- HfNbO6Sr2 [P4/mmm]: HSE06 hybrid DFT largest unsigned sphere-projected magnetic moment among niobium sites 0.27 μ_B
- Y$_{7}$RuI$_{12}$ [R$\bar{3}$, rhombohedral]: HSE06 hybrid DFT largest unsigned sphere-projected magnetic moment among ruthenium sites 0.11 μ_B
- Tl3Cu2ZnF9 [P-3m1]: HSE06 hybrid DFT largest unsigned sphere-projected magnetic moment among copper sites 0.86 μ_B
- Cs3KMn2Br8 [P-3m1]: HSE06 hybrid DFT largest unsigned sphere-projected magnetic moment among manganese sites 4.38 μ_B
- Sr$_{2}$MnO$_{4}$ [P2$_{1}$/c, monoclinic]: HSE06 hybrid DFT largest unsigned sphere-projected magnetic moment among manganese sites 2.33 μ_B; vs lab value: Sr2MnO4 (K2NiF4 type, I4/mmm): ordered moment = 2.42 μB (for Mn, along c, neutron diffraction)
- Rb$_{3}$WI$_{2}$F$_{6}$ [C2/m, monoclinic]: HSE06 hybrid DFT largest unsigned sphere-projected magnetic moment among tungsten sites 0.44 μ_B
- Ba2CrLaO6 [C2/m]: HSE06 hybrid DFT largest unsigned sphere-projected magnetic moment among chromium sites 0.92 μ_B
- CrO(SO$_{4}$) [Pnma, orthorhombic]: HSE06 hybrid DFT largest unsigned sphere-projected magnetic moment among chromium sites 1.94 μ_B, largest unsigned sphere-projected magnetic moment among oxygen sites 0.42 μ_B
- Na$_{3}$ScTi$_{2}$Se$_{6}$ [C2/m, monoclinic]: HSE06 hybrid DFT largest unsigned sphere-projected magnetic moment among titanium sites 0.86 μ_B
- RbHgMnCl5 [C2/c]: HSE06 hybrid DFT largest unsigned sphere-projected magnetic moment among manganese sites 4.33 μ_B
- MgRh$_{2}$IrO$_{6}$ [R3, rhombohedral]: HSE06 hybrid DFT largest unsigned sphere-projected magnetic moment among iridium sites 0.50 μ_B
- Ti3Cu4Sn4 [Immm]: HSE06 hybrid DFT largest unsigned sphere-projected magnetic moment among titanium sites 0.83 μ_B
- RbRa2Fe2F9 [P1]: HSE06 hybrid DFT largest unsigned sphere-projected magnetic moment among iron sites 3.41 μ_B
- RbCuMoCl$_{6}$ [C2, monoclinic]: HSE06 hybrid DFT largest unsigned sphere-projected magnetic moment among molybdenum sites 2.05 μ_B, largest unsigned sphere-projected magnetic moment among copper sites 0.66 μ_B
- copper monoxide (CuO) [P4$_{2}$/mmc, tetragonal]: HSE06 hybrid DFT largest unsigned sphere-projected magnetic moment among copper sites 0.71 μ_B; vs lab value: CuO (C2/c): ordered moment = 0.65 μB (for Cu)
- Na2V3O7 [P-3]: HSE06 hybrid DFT largest unsigned sphere-projected magnetic moment among vanadium sites 0.72 μ_B